First-principles data

Formula & Space group & Case & Functional & Remark & Result \\
\hline
wurtzite GaN & - & gallium-site cobalt (CoGa), in the growth regime where the defect forms most readily & r2SCAN with HSE06 band edges & - & ΔHf (EF = E_VBM + Eg/2) 2.51 eV \\
C5H9NO2PbS & P21 & - & r2SCAN+rVV10 & - & average frequency weighted by the N partial VDOS 669 1/cm; average frequency weighted by the H partial VDOS 1679 1/cm; average frequency weighted by the Pb partial VDOS 71 1/cm; average frequency weighted by the C partial VDOS 843 1/cm; average frequency weighted by the O partial VDOS 472 1/cm; average frequency weighted by the S partial VDOS 260 1/cm \\
S & P3121 & (10-10) surface & r2SCAN+D4 & - & VBM depth below vacuum 5.83 eV \\
tetragonal La5Zn3 & P4/mmm & zinc-site gallium (GaZn) (site 1 of 2), 1 of 12 replaced & HSEsol & - & near-Fermi-level density of states (DOS, window half-width ≈ 0.4 eV) 0.820 states/eV per atom \\
Sn5SbSe7 & Cmcm & - & r2SCAN+rVV10 & - & atomic volume 26.6 A^3/atom \\
X2-Sc2SiO5 & - & under biaxial strain of +1.5% in the (001) plane, other dimensions fixed & HSE06 & - & calculated smallest direct gap 6.258 eV \\
non-crystalline Se46Ge25Ga19Te10 & - & - & r2SCAN+rVV10 & a learned potential made the glass & dens. 4.871 g/cm³; elastic modulus (E) 30.845 GPa; average coordination number Z 3.073; average nearest-neighbor bond length 2.523 Å; formation energy -0.310 eV atom⁻¹ \\
rhombohedral ordered Hf0.375Ti0.625N & R-3m & nitrogen-site oxygen (ON) (site 3 of 4), O doping level: 12.5% & BEEF-vdW & - & near-Fermi-level density of states (DOS, window half-width ≈ 0.4 eV) 0.421 states/eV per atom \\
fcc NpH2 & - & (100) surface plane, terminated by half a plane of H, with Np beneath & r2SCAN & - & half the trace of the surface stress tensor (tensile positive) 2.6 N/m \\
BaSn2Cl6 & C2/m & - & r2SCAN+rVV10 & - & ΔE_hull 49 meV atom⁻¹; crystal binding energy relative to isolated atoms 3.67 eV atom⁻¹; crystallographic density Dx 3.63 g/cm³; formation energy with SOC -1.767 eV atom⁻¹ \\
tetragonal Th2Al & I4/mcm & - & r2SCAN & - & free-carrier plasma frequency 3.90 eV; Fermi-surface rms average of vF 4.07 ×10⁵ m/s; resistivity–mean free path product (ρλ) 14.3 ×10⁻¹⁶ Ω m²; smallest intraband plasma frequency 3.48 eV; maximum plasma frequency 4.63 eV; resistivity × MFP along the best axis 10.2 ×10⁻¹⁶ Ω m² \\
hexagonal AlB2 & P6/mmm & - & r2SCAN & - & near-Fermi-level density of states (DOS, window half-width ≈ 0.4 eV) 0.121 states/eV per atom \\
rhombohedral ZnCr(BO3)2 & R-3 & - & r2SCAN+U & - & E_form -2.26 eV atom⁻¹ \\
monoclinic CsRbCdCa2O4 & Cm & - & r2SCAN & - & lowest optical phonon frequency at Γ (imaginary shown as negative) -67.03 1/cm; relative permittivity εr (electronic contribution, averaged over directions) 3.499; zero-frequency electronic refractive index (directional average) 1.871 \\
rhombohedral V2ZnC & R3m & - & r2SCAN & - & interband ε2 at 3 eV 14; interband ε2 at 5 eV 9.9 \\
orthorhombic Cu3Mo2O9 & Pnma & Cu–Mo antisite pair, charge: 0 & r2SCAN & - & formation energy of a close antisite pair 3.92 eV \\